With DFT (LDA), we obtain for Al2 Mg2 S3 Te2 (P-3m1) a unit cell volume of 210.0 Å³ and a number of atoms in the cell of 9.

With SevenNet-l3i5 (machine-learned potential), we obtain for Ga6AlN7 (C2/m) a unit cell volume of 268.0 Å³, a number of atoms in the cell of 28 and a volume per atom of 9.573 Å³.

Calculations on AlB2-type CrB2 with DFT-PBEsol yield a unit cell volume (3 atoms) of 22.26 Å³.

Calculations on Hf2 Mo1 N2 Ti1 (Amm2) with PET-OMAD-S (machine-learned potential) yield a unit cell volume (Z = 2) of 161.7 Å³ and a volume per atom of 13.47 Å³.